| Compound | Symmetry | Functional | Result |
|---|---|---|---|
| CsKPtTe2 | Imm2 | HSE06 | cell volume V (Z = 2) 363.7 Å³ |
| KTlInTaSe4 | I222 | r2SCAN | cell volume V 503.3 Å³; number of formula units Z 2 |